Computed values

crystal  symmetry  system  theory  result
SrCuP2O7  P21/c  neutral O vacancy, site 4e at 0.48 0.64 0.15, O-rich  r²SCAN  unrelaxed formation energy 4.81 eV; change of net moment 0.0 μB
CdAlAsSe  R3m  neutral Cd vacancy, Cd-rich  r2SCAN+rVV10  unrelaxed formation energy 3.46 eV
SrAcAl3O7  Cmm2  neutral Ac-site vacancy, Ac-rich  r²SCAN  unrelaxed formation energy 16.30 eV; change of net moment 3 μB
Zr3Zn3C  Fd-3m  neutral C vacancy, C-rich  r²SCAN  unrelaxed formation energy 2.58 eV; change of net moment 0.0 μB
RuSiP3O11  R-3c  neutral Si vacancy, Si-rich  r²SCAN  unrelaxed formation energy 14.08 eV; change of net moment 2.1 μB
CdZnSe2  P-4m2  neutral Cd vacancy, Cd-rich  r2SCAN+rVV10  unrelaxed formation energy 3.94 eV; change of net moment 0.0 μB
TiSi2O6  Pbca  neutral O vacancy, site 8c at 0.17 0.23 0.71, O-rich  r²SCAN  unrelaxed formation energy 6.58 eV; change of net moment 0.0 μB
zircon LuVO4  -  neutral O-site vacancy, O-rich  r²SCAN  unrelaxed formation energy 5.94 eV; change of net moment 0.0 μB
NiAs-type IrSb  -  neutral Sb-site vacancy, Sb-rich  r²SCAN  unrelaxed formation energy 2.97 eV
claudetite I (As2O3)  -  neutral As-site vacancy, Wyckoff position 4e at (0.16, 0.15, 0.15), As-rich limit  r2SCAN+rVV10  unrelaxed formation energy 7.58 eV; change of net moment 1 μB
Bi2O(SO4)2  P-1  neutral S vacancy, site 2i at 0.34 0.08 0.58, S-rich  r²SCAN  unrelaxed formation energy 14.81 eV; change of net moment 2 μB
Y5Ru2O12  C2/m  neutral Y-site vacancy, Y-rich chemical potentials, position 4i, (x, y, z) = (0.31, 0, 0.67)  r²SCAN  unrelaxed formation energy 14.66 eV; change of net moment 1 μB